{"compound": "Al2AgO3I", "space_group": "#8", "method": "OFR2", "density of states within about 0.2 eV of the Fermi energy [states/eV per atom]": 0.056}
{"compound": "ZnAgSr2", "space_group": "#123", "method": "DFT-PBEsol", "density of states within about 0.2 eV of the Fermi energy [states/eV per atom]": 0.796, "mean Fermi speed [10⁵ m/s]": 4.943, "Voigt–Reuss–Hill shear modulus [GPa]": 18.54, "Young's modulus (Voigt–Reuss–Hill average) [GPa]": 46.41, "C11 [GPa]": 51.96, "C12 [GPa]": 21.16}
{"compound": "NiPtGeSi", "space_group": "#25", "system": "at 2.5 GPa", "method": "HSEsol", "density of states within about 0.2 eV of the Fermi energy [states/eV per atom]": 0.165, "mean Fermi speed [10⁵ m/s]": 8.091}
{"compound": "TiNbAl", "space_group": "P63/mmc", "system": "+2.4% shear strain between [11-20] and [1-100]", "method": "OFR2", "density of states within about 0.2 eV of the Fermi energy [states/eV per atom]": 0.449, "energy relative to the unstrained structure [meV/atom]": 2.481, "shear stress [GPa]": 1.991}
{"compound": "Ta4HfC5", "space_group": "#87", "method": "hybrid DFT (HSE06)", "density of states within about 0.2 eV of the Fermi energy [states/eV per atom]": 0.240}
{"compound": "BiGa4In(11-20) surface", "space_group": "#191", "system": "7.1 Å thick layer", "method": "DFT (r2SCAN)", "remark": "doubtful", "density of states within about 0.2 eV of the Fermi energy [states/eV per atom]": 0.393}
{"compound": "NiSi2(311) surface", "space_group": "#225", "system": "14.6 Å thick layer", "method": "r2SCAN+rVV10", "density of states within about 0.2 eV of the Fermi energy [states/eV per atom]": 0.190}
{"compound": "Zn2PtTi3", "space_group": "#164", "method": "optB86b-vdW", "density of states within about 0.2 eV of the Fermi energy [states/eV per atom]": 1.150}
{"compound": "L21 AlAu2Sc", "method": "N12", "density of states within about 0.2 eV of the Fermi energy [states/eV per atom]": 0.458, "mean Fermi speed [10⁵ m/s]": 6.644}
{"compound": "AlNiPt2Co2(110) surface", "space_group": "#99", "system": "7.6 Å thick layer", "method": "hybrid DFT (HSE06)", "density of states within about 0.2 eV of the Fermi energy [states/eV per atom]": 0.314, "max. atomic spin moment ms [μB]": 2.497}
{"compound": "CoTa5", "space_group": "#12", "method": "PBEsol+SOC", "density of states within about 0.2 eV of the Fermi energy [states/eV per atom]": 0.730}
{"compound": "PdWTiHf", "space_group": "#99", "method": "SOGGA11", "density of states within about 0.2 eV of the Fermi energy [states/eV per atom]": 0.710, "mean Fermi speed [10⁵ m/s]": 3.955}